First-principles data

Compound & Space group & Method & Unit cell volume [Å³] & Number of formula units Z & Volume per atom [Å³] \\
\hline
monoclinic Cu$_2$HfS$_2$Se & No. 12 & HSE & 487.0 & 4 & 20.29 \\